Simulation summary

Task: estimate the DFT (r2SCAN) result for normal spinel Mg2SnO4 in Fd-3m.
Answer: total magnetic moment 0.00 μB/formula unit

Task: estimate the DFT (r2SCAN) result for UCoGa in P-62m, No. 189 (remark: doubtful).
Answer: magnetic moment per formula unit 1.59 μB

Q: What does r2SCAN+rVV10 give for GdNiPtZn3 in R3m, No. 160?
A: The net magnetic moment is 0.00 μB/formula unit.

Task: estimate the DFT (r2SCAN) result for ZrTc2 in Fd-3m, No. 227.
Answer: magnetic moment 0.00 μB/formula unit

Task: estimate the DFT (r2SCAN) result for LiNiMnO4 in Imma, No. 74.
Answer: magnetic moment 4.00 μB/formula unit

Task: estimate the r2SCAN+rVV10 result for Ta35AgTe5Se5 in P4, No. 75 (remark: the magnetic order is undecided).
Answer: magnetic moment 1.54 μB per formula unit

Task: estimate the DFT (PBEsol) result for LiAgAu2 in P4/mmm.
Answer: total spin moment 0.00 μB/formula unit

Q: What does DFT (r2SCAN) give for BaSr2Nb6F20 in P21/m, No. 11?
A: The net moment per formula unit is 0.00 μB.